Crystal; Space group; Case; Theory; Result
(100)-oriented AgTlTe surface; Pnma; terminated by Tl over Ag; r²SCAN+rVV10; outer atoms move out from slab middle (Tl) -0.39 Å
(10-10)-oriented Ti3AgS6 surface; P-31c; terminated by AgTi2S4 over Ti2S4; DFT (r2SCAN); "outer atoms move out from slab middle (S) 0.27 Å; outer atoms move out from slab middle (Ag) -0.30 Å; outer atoms move out from slab middle (Ti) -0.46 Å"
(011)-oriented Ga6Cr2Zr3 surface; Pmmn; terminated by half a plane of Cr over Ga; DFT (r2SCAN); outer atoms move out from slab middle (Cr) -0.21 Å
Pd3As; I-4; (100) surface, ending in Pd over As; DFT (r2SCAN); outer atoms move out from slab middle (Pd) -0.26 Å
(010)-oriented scandium(III) selenide surface; Fddd; terminated by Sc2Se3 over Sc2Se3; DFT (r2SCAN); outer atoms move out from slab middle (Sc) -0.16 Å
Nb2VO6; P42/mnm; (001) surface, ending in half a plane of VO2 over NbO2; DFT (r2SCAN); "outer atoms move out from slab middle (V) -0.18 Å; outer atoms move out from slab middle (O) -0.09 Å"
(110)-oriented Heusler SnMnCu2 surface; -; terminated by SnMnCu2 over SnMnCu2; DFT (r2SCAN); "outer atoms move out from slab middle (Cu) -0.07 Å; outer atoms move out from slab middle (Mn) 0.02 Å; outer atoms move out from slab middle (Sn) 0.25 Å"
(210)-oriented hafnium diarsenide surface; Pnma; terminated by Hf over As; DFT (r2SCAN); outer atoms move out from slab middle (Hf) -0.36 Å
(0001)-oriented Ni9Mg2Ca surface; R-3m; terminated by half a plane of Ni over Mg; DFT (r2SCAN); outer atoms move out from slab middle (Ni) -0.09 Å
(014)-oriented ordered TiGe0.75Si0.25 surface; P2_1/m; terminated by Ti4Ge3Si over Ti4Ge3Si; DFT (r2SCAN); "outer atoms move out from slab middle (Ti) -0.19 Å; outer atoms move out from slab middle (Ge) 0.15 Å; outer atoms move out from slab middle (Si) 0.07 Å"
(100)-oriented melilite CoSr2Ge2O7 surface; -; terminated by O over Sr; r²SCAN+U; outer atoms move out from slab middle (O) -0.31 Å
(010)-oriented Al6Fe5Mn surface; Cmmm; terminated by Fe2Al2 over MnFeAl2; DFT (r2SCAN); "outer atoms move out from slab middle (Fe) -0.10 Å; outer atoms move out from slab middle (Al) 0.17 Å"